{"compound": "Fe4PtRh5", "space_group": "#123", "method": "r²SCAN", "cell volume V [Å³]": 137.2, "number of atoms in the cell": 10}